DFT results

Formula; Space group; Theory; Result
Au₃VTe₄; P4̄3m, #215; PET-OMAD-S (machine-learned potential); unit-cell volume (8 atoms) 240.8 Å³
TmGaF6; Fm-3m; DFT-r2SCAN; "conventional cell volume (Z = 4) 516.8 Å³; volume per atom 16.15 Å³"
FeCo₂Si; Fm3̄m, #225; DFT (LDA); "unit cell volume 165.8 Å³; number of formula units Z 4"
LaAgZnGe₂; I4̄m2, #119; DFT-r2SCAN; "unit cell volume 204.1 Å³; number of atoms in the cell 10"
LiErS₂; R3̄m, #166; DFT-r2SCAN; "unit cell volume (hexagonal axes) 238.8 Å³; number of formula units Z 3; volume per atom 19.90 Å³"
Ga₄Sb₃Bi; P4̄3m, #215; PET-OMAD-S (machine-learned potential); "volume of the conventional unit cell 234.0 Å³; number of formula units Z 1"
Sc₂OsRh; Fm3̄m, #225; r2SCAN+rVV10; volume of the unit cell (Z = 4) 260.5 Å³
CaU₄O₁₃; P1̄, #2; DFT-r2SCAN; cell volume (Z = 1) 280.8 Å³
K₂NaInI₄; P2/m, #10; DFT-r2SCAN; conventional cell volume (8 atoms) 333.7 Å³
CaZnP; C2/m; DFT-r2SCAN; "cell volume V (Z = 4) 253.8 Å³; volume per atom 21.15 Å³"
Cr₄ZnSb₄Te; P3m1, #156; DFT-r2SCAN; "volume of the conventional unit cell (20 atoms) 449.6 Å³; volume per atom 22.48 Å³"
SbTeI; P2₁/c, #14; PBE+D3(BJ); "unit cell volume (Z = 4) 434.5 Å³; volume per atom 36.21 Å³"